Simulation summary

AuIn2 (Fm-3m), +1.6% strain along the [111] axis, no transverse cell relaxation | DFT (r2SCAN) | lowest optical phonon at the zone centre (negative if imaginary): 110.2 cm⁻¹
NiPtCuAl (Pmmm), constrained to the AgPtCuAl lattice | DFT (r2SCAN) | lowest optical phonon at the zone centre (negative if imaginary): 88.89 cm⁻¹
eta-AuSn4 (Ccce), under biaxial strain of +1.6% in the (001) plane | hybrid DFT (HSE06) | lowest optical phonon at the zone centre (negative if imaginary): 33.63 cm⁻¹
Sn3Si2 (Imm2), -0.5% uniaxial strain along [010] | DFT (PBEsol) | lowest optical phonon at the zone centre (negative if imaginary): 34.96 cm⁻¹
ordered Ga0.5Al0.5BP2 (Amm2), under biaxial strain of -2% in the (001) plane | vdW-DF2 | lowest optical phonon at the zone centre (negative if imaginary): 110.0 cm⁻¹
YAgSe2 (P-421m) | PET-MAD-S 1.6 (machine-learned potential) | lowest optical phonon at the zone centre (negative if imaginary): 35.82 cm⁻¹ | mean lattice thermal conductivity at 300 K: 1.712 W/(m K) | lattice thermal conductivity across the c axis at 300 K: 1.735 W/(m K) | lattice thermal conductivity along the c axis at 300 K: 1.665 W/(m K) | mean lattice thermal conductivity at 300 K with a single isotope of each element: 1.721 W/(m K)
Rh2In2Sn (P-3m1) | PET-MAD-S 1.6 (machine-learned potential) | lowest optical phonon at the zone centre (negative if imaginary): 106.7 cm⁻¹
BaY3Pd (Pm-3m) | PET-OMat-S (machine-learned potential) | lowest optical phonon at the zone centre (negative if imaginary): 36.11 cm⁻¹
MgInGa4S8 (F-43m), -3% strain along the [111] axis, no transverse cell relaxation | DFT (r2SCAN) | lowest optical phonon at the zone centre (negative if imaginary): 69.06 cm⁻¹
VWAuPt (Pmmm) | HSE12s | lowest optical phonon at the zone centre (negative if imaginary): 57.70 cm⁻¹
ThCdNAs (R-3m), under uniaxial strain of -0.75% in the [11-20] direction | hybrid DFT (HSE06) | lowest optical phonon at the zone centre (negative if imaginary): 64.47 cm⁻¹
Hf8Ru3Ni (P4/mmm) | DFT (PBEsol) | lowest optical phonon at the zone centre (negative if imaginary): 32.84 cm⁻¹
Zn5S4Se (R3m) | MACE-MPA-0 (machine-learned potential) | lowest optical phonon at the zone centre (negative if imaginary): 43.28 cm⁻¹
AuCu4In (F-43m) | DFT (PBEsol) | lowest optical phonon at the zone centre (negative if imaginary): 71.26 cm⁻¹ | electron-phonon coupling constant λ: 0.390 | electrons' mean free path at 300 K: 10.44 nm
LaYInZn (F-43m) | hybrid DFT (HSE06) | lowest optical phonon at the zone centre (negative if imaginary): 98.61 cm⁻¹
Sr2ThS4 (Cmmm) | SevenNet-l3i5 (machine-learned potential) | lowest optical phonon at the zone centre (negative if imaginary): 47.09 cm⁻¹
ZrVGa (P4/nmm), on the lattice of ZrVSi | DFT (PBEsol) | lowest optical phonon at the zone centre (negative if imaginary): 117.6 cm⁻¹
Fr3YF6 (I4/m) | DFT (PBEsol) | lowest optical phonon at the zone centre (negative if imaginary): -33.46 cm⁻¹ | mean electronic relative permittivity: 2.419 | long-wavelength refractive index (mean over directions): 1.555 | birefringence (extraordinary less ordinary index): 0.017
GaSiCN (P3m1), constrained to the AlSiCN lattice | DFT (PBEsol) | lowest optical phonon at the zone centre (negative if imaginary): 192.5 cm⁻¹ | mean electronic relative permittivity: 6.202 | long-wavelength refractive index (mean over directions): 2.490 | birefringence (extraordinary less ordinary index): 0.040
Ti4TaV3Mn2 (Amm2), under uniaxial strain of +1% in the [100] direction | DFT (PBEsol) | lowest optical phonon at the zone centre (negative if imaginary): 65.96 cm⁻¹
NbZr3C4 (Pmmm) | DFT (PBEsol) | lowest optical phonon at the zone centre (negative if imaginary): 153.5 cm⁻¹ | electron-phonon coupling constant λ: 0.452 | electrons' mean free path at 300 K: 7.518 nm
L12 VIr3, +3% strain along the [001] axis, no transverse cell relaxation | SevenNet-l3i5 (machine-learned potential) | lowest optical phonon at the zone centre (negative if imaginary): 70.97 cm⁻¹
ordered HgS0.8Te0.2 (I-4m2) | DFT (PBEsol) | lowest optical phonon at the zone centre (negative if imaginary): 12.66 cm⁻¹
hcp Ru (P63/mmc), +1.5% uniaxial strain along [11-20] | GFN1-xTB (tight binding) | lowest optical phonon at the zone centre (negative if imaginary): 153.8 cm⁻¹